Computed values

BaSrZnWO6 (space group F-43m) by r2SCAN (remark: signs depend on the cell's orientation) → nonlinear optical coefficient d14 -0.38 pm/V